Computed values

compound & space group & theory & bulk modulus [GPa] \\
\hline
Na2Fe(SO4)F3 & P21/m & r2SCAN+U & 35 \\
orthorhombic WPd$_{3}$Rh$_{5}$ & Imm2 & SevenNet-l3i5 (machine-learned potential) & 239 \\
Ag3(CO3)2 & P-1 & r2SCAN+rVV10 & 45 \\
monoclinic MnNbS$_{4}$ & P2/m & r2SCAN+rVV10 & 35 \\
MnGeN2 & Pna21 & r2SCAN meta-GGA & 167 \\
orthorhombic SrCaCuGe$_{2}$Si & Fmmm & r2SCAN meta-GGA & 64 \\
La2FeCrO6 & P21/c & r2SCAN+U & 180 \\
LiInO2 & I41/amd & r2SCAN meta-GGA & 108 \\